Computed values

At the r2SCAN level, tetragonal Y$_2$OS (space group P4/nmm) shows a plasmonic FOM (−Re ε/Im ε) at 633 nm of 0.42, a solar absorptance of an opaque sample of 51 %, a light transmittance τ$_v$ of a 10 nm layer of 55 %, a spectral extent of optical hyperbolicity of 0.00 eV and an interband ε$_2$ averaged over 800–2500 nm of 28.